YFeOs (space group P4122) | r2SCAN with spin-orbit coupling, self-consistent | self-consistent anisotropy constant K in r2SCAN: -1.98 MJ/m³ | self-consistent anisotropy energy per magnetic atom in r2SCAN: -0.643 meV
Mn3CrTe6 (space group No. 163) | r2SCAN with spin-orbit coupling, self-consistent | self-consistent anisotropy constant K in r2SCAN: 1.15 MJ/m³ | self-consistent anisotropy energy per magnetic atom in r2SCAN: 0.474 meV